YHf2Re6 (P63/mmc) / r2SCAN meta-GGA / conventional cell volume (36 atoms): 632.9 Å³
Y2PdMn3Sn4 (P-4m2) / HSE12 / conventional cell volume (10 atoms): 235.3 Å³ / volume per atom: 23.53 Å³